{"compound": "TaZrO4", "space_group": "I41md, tetragonal", "method": "HSE06", "largest magnitude of the magnetisation integrated over one Ta-centred atomic sphere [Bohr magnetons]": 0.28}
{"compound": "nickel dinitrate (Ni(NO3)2)", "space_group": "Pa-3, cubic", "method": "HSE06", "largest magnitude of the magnetisation integrated over one Ni-centred atomic sphere [Bohr magnetons]": 1.75}
{"compound": "SrCo2V2O8", "space_group": "I41cd", "method": "HSE06", "largest magnitude of the magnetisation integrated over one Co-centred atomic sphere [Bohr magnetons]": 2.60}
{"compound": "NiZnMg14O16", "space_group": "Pmmm, orthorhombic", "method": "HSE06", "largest magnitude of the magnetisation integrated over one Ni-centred atomic sphere [Bohr magnetons]": 1.69}
{"compound": "ULiNa2O4", "space_group": "I4/mmm, tetragonal", "method": "HSE06", "largest magnitude of the magnetisation integrated over one U-centred atomic sphere [Bohr magnetons]": 0.82}
{"compound": "Cs3AgCo2Cl8", "space_group": "P-3m1", "method": "HSE06", "largest magnitude of the magnetisation integrated over one Co-centred atomic sphere [Bohr magnetons]": 2.57}
{"compound": "YCrB2O6", "space_group": "R-3, rhombohedral", "method": "HSE06", "largest magnitude of the magnetisation integrated over one Cr-centred atomic sphere [Bohr magnetons]": 2.50}
{"compound": "Mn2(PO4)(P2O7)", "space_group": "P-1", "method": "HSE06", "largest magnitude of the magnetisation integrated over one Mn-centred atomic sphere [Bohr magnetons]": 3.28}
{"compound": "MnSrO2I", "space_group": "Cmcm, orthorhombic", "method": "HSE06", "largest magnitude of the magnetisation integrated over one Mn-centred atomic sphere [Bohr magnetons]": 3.25}
{"compound": "VHfCe2N5", "space_group": "Cmc21, orthorhombic", "method": "HSE06", "largest magnitude of the magnetisation integrated over one Ce-centred atomic sphere [Bohr magnetons]": 0.88, "largest magnitude of the magnetisation integrated over one V-centred atomic sphere [Bohr magnetons]": 0.21}
{"compound": "ScMnLiF6", "space_group": "P-31c, trigonal", "method": "HSE06", "largest magnitude of the magnetisation integrated over one Mn-centred atomic sphere [Bohr magnetons]": 4.32}
{"compound": "Co2PbTlCl8", "space_group": "R-3, rhombohedral", "method": "HSE06", "largest magnitude of the magnetisation integrated over one Co-centred atomic sphere [Bohr magnetons]": 2.63, "largest magnitude of the magnetisation integrated over one Cl-centred atomic sphere [Bohr magnetons]": 0.12, "largest magnitude of the magnetisation integrated over one Pb-centred atomic sphere [Bohr magnetons]": 0.12}
{"compound": "K2LiPa3S8", "space_group": "Cm", "method": "HSE06", "largest magnitude of the magnetisation integrated over one Pa-centred atomic sphere [Bohr magnetons]": 0.90}
{"compound": "SrVMoO6", "space_group": "P1", "method": "HSE06", "largest magnitude of the magnetisation integrated over one V-centred atomic sphere [Bohr magnetons]": 0.73}
{"compound": "CoYF5", "space_group": "C2/c, monoclinic", "method": "HSE06", "largest magnitude of the magnetisation integrated over one Co-centred atomic sphere [Bohr magnetons]": 2.63}
{"compound": "Cs3MnBr5", "space_group": "I4/mcm", "method": "HSE06", "largest magnitude of the magnetisation integrated over one Mn-centred atomic sphere [Bohr magnetons]": 4.41}